Crystal, Space group, System, Theory, Remark, ΔH_f [eV per atom]
tetragonal Cs3PdF5, "P4/mbm, tetragonal", -, r2SCAN, -, -2.49
tetragonal Ru2RhAl3, "P4/mmm, tetragonal", -, PBEsol, -, -0.80
monoclinic Mg3Au2In2Ge2, "Cm, monoclinic", -, PBEsol, -, -0.23
tetragonal SrCa2Ru4Si4, "I4mm, tetragonal", -, r2SCAN, -, -0.72
orthorhombic Gd2Ni2In, "Cmmm, orthorhombic", -, r2SCAN, -, -0.48
monoclinic Nb2VCr21, "C2/m, monoclinic", -, PBEsol, -, 0.03
HfZr3O, P-1, -, r2SCAN, -, -1.21
tetragonal Hf4ZrC2N3, "I4mm, tetragonal", -, r2SCAN, -, -1.61
triclinic C20H13BrO5, "P-1, triclinic", -, r²SCAN+rVV10, -, -0.16
hexagonal NaNi2Ga, "P6_3/mmc, hexagonal", -, r2SCAN, -, -0.02
ZrV2Al5, I4/mmm, -, r2SCAN, -, -0.40
tetragonal Nb3IrRu2, "P4/mmm, tetragonal", -, r2SCAN, -, -0.33
orthorhombic FrCuThS3, "Cmcm, orthorhombic", -, r²SCAN+rVV10, -, -1.69
Mn0.5Ti0.5B, "Pnma, orthorhombic", random-alloy phase, r2SCAN, -, -0.64
Zn2(NH2)Br3, C2, -, HSE06, -, -0.81
tetragonal Pt4Pd6LiCu, "I4/mmm, tetragonal", -, SevenNet-0 (machine-learned potential), -, -0.14
Ni12SnGe3, P4/mmm, -, r2SCAN, -, -0.21
tetragonal Zr2CrPt9, "P4/mmm, tetragonal", -, r2SCAN, -, -0.85
BeMn3S4, Cm, -, SevenNet-0+D3(BJ) (machine-learned potential), doubtful, -0.71
trigonal RbKNpBr6, "P-31c, trigonal", -, r²SCAN+rVV10, -, -1.81
monoclinic Ba2Bi2CuZnF14, "C2/c, monoclinic", -, r2SCAN, -, -2.94
orthorhombic Ga4As2O9, "Pbam, orthorhombic", -, r2SCAN, -, -1.80
tetragonal TiFeBC, "P4/nmm, tetragonal", -, MS2, not the ground state; doubtful: it includes the strain energy of another functional's geometry, -0.37
monoclinic Y6P2SbAs3, "Cm, monoclinic", -, HSE06, doubtful: it includes the strain energy of another functional's geometry, -1.74
rhombohedral MgGa2GeO6, "R-3, rhombohedral", -, RPA@r²SCAN, -, -2.21
orthorhombic BaRuN3, "Cmcm, orthorhombic", -, r2SCAN, -, -0.35
tetragonal CeNiAs2, "I4/mmm, tetragonal", -, r2SCAN, -, -0.98
cubic Fr2NaScAt6, "Fm-3m, cubic", -, r²SCAN+rVV10, -, -1.34
tetragonal Nb4Cr2IrRh, "P4/mmm, tetragonal", superlattice period 1 + 1, MACE-MPA-0 (machine-learned potential), -, -0.20
rhombohedral GaGeBi, "R-3m, rhombohedral", -, HSE06, -, 0.09
monoclinic ordered In0.25Ga0.25Al0.5P0.5Sb0.5, "Pm, monoclinic", -, PBEsol, -, -0.22
cubic AuZnSb, "F-43m, cubic", -, r2SCAN, -, -0.08